With PBEsol, we obtain for AlGa₂LaMg [#119] a volume of 20.9 Å³/atom.
With r2SCAN+U, we obtain for BiCrSnO6 [P42nm] a volume of 11.9 Å³/atom.